First-principles data

When hexagonal LiSnTm (P6₃mc) is calculated with r2SCAN meta-GGA, the reflectance (450 nm) is 41 %, the reflectance (550 nm) is 50 %, the reflectance (633 nm) is 55 % and the reflectance (650 nm) is 55 %.
When Sr2Pd6AlSi (C2/m) is calculated with r2SCAN meta-GGA, the reflectance (450 nm) is 54 %, the reflectance (550 nm) is 49 %, the reflectance (633 nm) is 50 % and the reflectance (650 nm) is 51 %.
When orthorhombic Au₃GaLa₄ (Pmm2) is calculated with r2SCAN meta-GGA, the reflectance (450 nm) is 48 %, the reflectance (550 nm) is 59 %, the reflectance (633 nm) is 60 % and the reflectance (650 nm) is 59 %.
When tetragonal In₅MgPt (P4/mmm) is calculated with r2SCAN meta-GGA, the reflectance (450 nm) is 78 %, the reflectance (550 nm) is 82 %, the reflectance (633 nm) is 82 % and the reflectance (650 nm) is 81 %.
When tetragonal Co₄Ga (I4/m) is calculated with r2SCAN meta-GGA, the reflectance (450 nm) is 56 %, the reflectance (550 nm) is 60 %, the reflectance (633 nm) is 64 % and the reflectance (650 nm) is 65 %.
When monoclinic Mo₆Ta₂W (C2/m) is calculated with r2SCAN meta-GGA, the reflectance (450 nm) is 59 %, the reflectance (550 nm) is 58 %, the reflectance (633 nm) is 60 % and the reflectance (650 nm) is 61 %.
We ran r2SCAN meta-GGA on Y3MgCu4 (R-3m) and found that its reflectance (450 nm) is 34 %, its reflectance (550 nm) is 51 %, its reflectance (633 nm) is 49 % and its reflectance (650 nm) is 48 %.
We ran r2SCAN meta-GGA on orthorhombic Ag₅Au₄Ca₂ (Fmmm) and found that its reflectance (450 nm) is 56 %, its reflectance (550 nm) is 69 %, its reflectance (633 nm) is 72 % and its reflectance (650 nm) is 72 %.